Simulation summary

compound & space group & case & theory & remark & result \\
\hline
In$_6$WO$_{12}$ & R$\bar{3}$ & Cl-for-O substitution (Cl$_\text{O}$), 18f site, fractional coordinates 0.02, 0.18, 0.88 & r2SCAN with HSE06 band edges & further charges may be stable & transition level above valence band (+1/0) 3.51 eV \\
Be2TeSe & I-42d & interstitial H & HSE06 & - & transition level above valence band (+1/-1) 1.12 eV; transition level below conduction band (+1/-1) 1.84 eV \\
β-AgVO$_3$ & Cm & Si-for-vanadium substitution (Si$_\text{V}$), Wyckoff site 2a, x = 0.87, y = 0, z = 0.3 & HSE06 & - & transition level above valence band (+1/0) 0.67 eV; transition level below conduction band (+1/0) 2.19 eV; transition level above valence band (0/-1) 0.80 eV; transition level below conduction band (0/-1) 2.06 eV \\
Ag$_2$ScInO$_4$ & P$\bar{3}$m1 & Zr-for-Sc substitution (Zr$_\text{Sc}$) & HSE06 & - & transition level above valence band (+1/0) 2.13 eV; transition level below conduction band (+1/0) 0.05 eV \\
MgCdO2 & R3m & Al on Mg's site & r2SCAN with HSE06 band edges & - & transition level above valence band (+1/0) 2.12 eV; transition level below conduction band (+1/0) 0.06 eV \\
AgCu$_2$TaSe$_4$ & P$\bar{4}$2m & vacant Ta site (Va$_\text{Ta}$) & r2SCAN+rVV10 with HSE06 band edges & - & transition level above valence band (-2/-3) 2.09 eV; transition level below conduction band (-2/-3) 0.22 eV \\
Ca3ZrSi2O9 & P21/c & Ho on Ca's site, site 4e at 0.12 0.17 0.09 & r2SCAN with HSE06 band edges & further charges may be stable; 4f levels left out & transition level above valence band (+1/0) 4.90 eV; transition level below conduction band (+1/0) 1.43 eV \\
Rb2ZnH4 & Pnma & Cu on Zn's site & r2SCAN with HSE06 band edges & - & transition level above valence band (+1/0) 2.52 eV; transition level below conduction band (+1/0) 2.68 eV; transition level above valence band (0/-1) 2.77 eV; transition level below conduction band (0/-1) 2.42 eV \\
polar orthorhombic HfO$_2$ & Pca2$_1$ & Sr-for-Hf substitution next to a Ta-for-Hf substitution (Sr$_\text{Hf}$–Ta$_\text{Hf}$) & r²SCAN & some electrons of Sr_Hf–Ta_Hf(-5) may be the host's own; Sr_Hf–Ta_Hf(-5) may not be converged; some electrons of Sr_Hf–Ta_Hf(-6) may be the host's own; Sr_Hf–Ta_Hf(-6) may not be converged & transition level above valence band (-5/-6) 5.10 eV \\
ZnTe & F$\bar{4}$3m & F-for-Te substitution (F$_\text{Te}$) & HSE06 & - & transition level above valence band (+1/-1) 1.46 eV; transition level below conduction band (+1/-1) 0.86 eV \\
c-BN & - & Si-for-B substitution (Si$_\text{B}$) & r²SCAN & - & transition level above valence band (+1/-1) 5.10 eV \\
beta-Ga2O3 & C2/m & S on O's site next to Zr on Ga's site & r²SCAN & - & transition level above valence band (+3/+1) 0.40 eV \\
K3NaTh2O6 & C2/c & Na vacancy & HSE06 & further charges may be stable & transition level above valence band (0/-1) 0.61 eV; transition level below conduction band (0/-1) 4.66 eV \\
SrCa$_5$O$_6$ & C2/m & vacant Ca site (Va$_\text{Ca}$), 4g (0, 0.33, 0) & HSE06 & - & transition level above valence band (+2/+1) 0.44 eV; transition level below conduction band (+2/+1) 4.75 eV; transition level above valence band (+1/-1) 0.50 eV; transition level below conduction band (+1/-1) 4.70 eV; transition level above valence band (-1/-2) 0.88 eV; transition level below conduction band (-1/-2) 4.32 eV \\
hafnon (HfSiO$_4$) & - & Si on the Hf site next to a vacant Hf site (Si$_\text{Hf}$–Va$_\text{Hf}$) & r²SCAN & - & transition level above valence band (0/-1) 0.49 eV; transition level above valence band (-1/-2) 0.71 eV \\
ThNI & P4/nmm & O-for-N substitution (O$_\text{N}$) & HSE06 & further charges may be stable & transition level above valence band (+1/0) 3.67 eV; transition level below conduction band (+1/0) 0.04 eV \\
4H-SiC & P6$_3$mc & B-for-C substitution next to a vanadium-for-Si substitution & r²SCAN & - & transition level above valence band (0/-1) 1.91 eV; transition level above valence band (-1/-2) 2.61 eV \\
Bi$_6$SeO$_{12}$ & R$\bar{3}$ & Sn-for-Bi substitution (Sn$_\text{Bi}$) & r2SCAN with HSE06 band edges & - & transition level above valence band (+1/0) 1.76 eV; transition level below conduction band (+1/0) 1.26 eV; transition level above valence band (0/-1) 2.91 eV \\
In2Se2S & C2/m & S on Se's site, site 4i at 0.1 0 0.81 & r2SCAN+rVV10 with HSE06 band edges & The perfect crystal gains by a distortion that a defect or a carrier set off in another calculation, so it is probably unstable at 0 K, and these numbers are for the undistorted form & transition level above valence band (+1/0) 0.03 eV; transition level below conduction band (+1/0) 1.96 eV \\
C$_{20}$H$_{14}$O$_2$ & P$\bar{1}$ & vacant C site (Va$_\text{C}$), atomic position 2i: 0.25, 0.27, 0.47 & r2SCAN+rVV10 with HSE06 band edges & - & transition level above valence band (+1/0) 0.26 eV; transition level below conduction band (+1/0) 3.32 eV \\
Ag$_2$Al$_2$Se$_3$S & C2 & vacant S site (Va$_\text{S}$) & r2SCAN with HSE06 band edges & - & transition level above valence band (+2/0) 0.73 eV; transition level below conduction band (+2/0) 1.77 eV; transition level above valence band (0/-1) 2.23 eV; transition level below conduction band (0/-1) 0.27 eV \\
molybdenite (MoS$_2$) & P6$_3$/mmc & Na-for-Mo substitution (Na$_\text{Mo}$) & HSE06 & - & transition level above valence band (0/-1) 0.16 eV; transition level below conduction band (0/-1) 1.29 eV; transition level above valence band (-1/-2) 0.97 eV; transition level below conduction band (-1/-2) 0.48 eV \\
orthorhombic LaTaO$_4$ & - & vacant La site (Va$_\text{La}$) & HSE06 & The perfect crystal gains by a distortion that a defect or a carrier set off in the larger supercell, so it is probably unstable at 0 K, and these numbers are for the undistorted form & transition level above valence band (+3/+2) 0.57 eV; transition level below conduction band (+3/+2) 4.39 eV; transition level above valence band (+2/+1) 1.42 eV; transition level below conduction band (+2/+1) 3.54 eV; transition level above valence band (+1/-3) 1.54 eV; transition level below conduction band (+1/-3) 3.43 eV \\
θ-Al$_2$O$_3$ & C2/m & Hf-for-Al substitution (Hf$_\text{Al}$) & HSE06 & - & transition level above valence band (+1/0) 5.65 eV; transition level below conduction band (+1/0) 0.91 eV; transition level above valence band (0/-1) 5.82 eV; transition level below conduction band (0/-1) 0.75 eV \\